Calculated properties

compound, symmetry, case, theory, valence band maximum below the vacuum level [eV]
pyrochlore Gd2Mn2O7 (211) surface, -, -, DFT-r2SCAN, 4.90
BaTeF6, Fdd2, "(110) surface, ending in 2 F (out of 3 F) over half a plane of F, half a plane of Te, BaF, F, F, half a plane of F, F (out of 3 F) and 2 F, from the bulk band edges", DFT-r2SCAN, 8.81
monoclinic Ca3Y2GeS4 (30-1) surface, C2/m, -, DFT-r2SCAN, 3.11
tetragonal AgCuIn2Se4 (101) surface, I-4, "Se-terminated, with In beneath, from the bulk band edges", r2SCAN+rVV10, 5.37
monoclinic Na2CuF4 (010) surface, P21/c, "F-terminated, with Na beneath, from the bulk band edges", DFT-r2SCAN, 5.37
cubic Ga8BiAs7 (100) surface, F-43m, "terminated by half a plane of Ga, with 4 As, 4 Ga and BiAs3 beneath, from the bulk band edges", DFT-HSE06, 4.71
triclinic Bi4(P2Se6)3 (001) surface, P-1, "Se-terminated, with Se and 3 Se beneath, from the bulk band edges", DFT-HSE06, 6.11
orthorhombic Ba3Y2MoO9 (010) surface, Immm, -, DFT-r2SCAN, 3.51
tetragonal ZnSiN2 (112) surface, P-4m2, -, DFT-r2SCAN, 5.78
triclinic RuMo2Se4 (100) surface, P-1, -, r2SCAN+rVV10, 5.40
orthorhombic Sn2InSbSe5, Cmc21, "two-dimensional (2D) nanosheet, 2L", r2SCAN+rVV10, 4.77
ReO3-type ScF3 (100) surface, -, "terminated by half a plane of F, with ScF2 beneath, from the bulk band edges", DFT-HSE06, 12.19
trigonal LaAlN2 (01-12) surface, P3121, -, r2SCAN+rVV10, 4.05
monoclinic LaAs2 (102) surface, P21/c, "LaAs2-terminated, with LaAs2 beneath, from the bulk band edges", DFT-HSE06, 3.62
HfSSe, -, sheet, HISS+SOC, 6.67
Li2MgZnN2, R3m, "(11-20) surface, 3.5 Å film", DFT-PBEsol, 3.11